Simulation summary

Ca<sub>3</sub>Ga<sub>2</sub>N<sub>4</sub> (space group C2/c) (against: water) was studied in DD-RSH-CAM, where its theoretical band gap by DD-RSH-CAM equals 3.59 eV.
Mg<sub>2</sub>ZnS<sub>3</sub> (space group Cc) was studied in DD-RSH-CAM, where its theoretical band gap by DD-RSH-CAM equals 5.02 eV.
Within DD-RSH-CAM, Cs<sub>2</sub>ZrO<sub>3</sub> (cesium metazirconate) (space group Cmcm) is found to have a theoretical band gap by DD-RSH-CAM of 7.16 eV.